* LaRu2As2 in I4/mmm, No. 139: r2SCAN unit-cell volume 190.9 Å³, number of formula units Z 2, volume per atom 19.09 Å³
* Ta4VC5 in I4/m: r2SCAN unit-cell volume 216.6 Å³, number of atoms in the cell 20
* Mo2TiSiC4 in P3m1, No. 156: r2SCAN cell volume (8 atoms) 97.57 Å³, volume per atom 12.20 Å³
* GeSi7 in C2/m: r2SCAN unit-cell volume (16 atoms) 345.2 Å³
* niobium(V) oxide in Pbam, No. 55: PBE cell volume (Z = 2) 248.4 Å³, volume per atom 17.74 Å³
* BiCu2Sn in Pmmn, No. 59: PBEsol cell volume V 164.0 Å³, number of formula units Z 2
* Ta3SiN2 in P63/mmc, No. 194: r2SCAN cell volume V (12 atoms) 148.3 Å³
* Pt9CuGa2 in P4/mmm, No. 123: r2SCAN unit cell volume 177.2 Å³, number of atoms in the cell 12
* TiCoNiZn in I-4m2, No. 119: r2SCAN volume of the unit cell (Z = 2) 96.60 Å³
* Hf2AlC MAX phase in P63/mmc, No. 194: HSE06 volume of the unit cell 132.9 Å³, number of atoms in the cell 8, volume per atom 16.62 Å³
* CaFeScO4 in Pmc21, No. 26: r²SCAN+U unit-cell volume 313.9 Å³, number of atoms in the cell 28, volume per atom 11.21 Å³
* CaCu5 in P6/mmm: LDA unit cell volume (Z = 1) 84.01 Å³, volume per atom 14.00 Å³
* YScAlN3 in Imm2, No. 44: SevenNet-l3i5 (machine-learned potential) cell volume V (Z = 2) 141.7 Å³, volume per atom 11.81 Å³
* ZrIr3B4 in P63/m, No. 176: r²SCAN+rVV10 unit cell volume (16 atoms) 174.6 Å³
* SrMgHfPt2 in I-4m2, No. 119: BEEF-vdW volume of the conventional unit cell (10 atoms) 232.0 Å³
* Cs5KZnSe4 in Cc, No. 9: PBE unit cell volume 1804 Å³, number of formula units Z 4